| Compound | Symmetry | Method | Result |
|---|---|---|---|
| Cs<sub>4</sub>H<sub>3</sub>F | Pm-3m, cubic | DFT (PBEsol) | formation energy from the elements -0.8 eV per atom |
| TiVS<sub>2</sub> | P-3m1, trigonal | DFT (PBE) | D<sub>calc</sub> 4.75 g/cm^3; signed distance to the hull of all other phases (positive above) 77 meV atom⁻¹; cohesive energy (E<sub>coh</sub>) 5.36 eV per atom; density of states at the Fermi level 0.65 per eV per atom |
| RbNaGa<sub>2</sub>H<sub>4</sub> | P2<sub>1</sub>/m, monoclinic | an optimally tuned hybrid (PBE-based) | tuned SR EXX fraction 40.1 %; quadratic spread of the Wannier function used to tune the functional 4.83 Å² |
| SiGeO<sub>4</sub> | Cmmm, orthorhombic | DFT (PBEsol) | D<sub>calc</sub> 5.286 g/cm^3; mean NN distance 1.809 Å; a 6.062 Å; cell length b 6.129 Å; lattice parameter c 2.785 Å; mean bond length between the Si site and its 6 nearest neighbours 1.799 Å |
| PbMgGe<sub>2</sub>O<sub>6</sub> | R-3, rhombohedral | r2SCAN+rVV10 | D<sub>calc</sub> 6.36 g/cm^3; signed distance to the hull of all other phases (positive above) 7 meV atom⁻¹; cohesive energy (E<sub>coh</sub>) 5.05 eV per atom |
| KICl | I4/mmm, tetragonal | r2SCAN+rVV10 | ε(0) 8 |
| WMoCl<sub>6</sub> | R3, rhombohedral | r2SCAN+U+rVV10 | D<sub>calc</sub> 4.24 g/cm^3; signed distance to the hull of all other phases (positive above) 0 meV atom⁻¹ |
| La<sub>2</sub>BrCl<sub>5</sub> | Pm, monoclinic | r2SCAN+rVV10 | theoretical energy band gap 4.2 eV |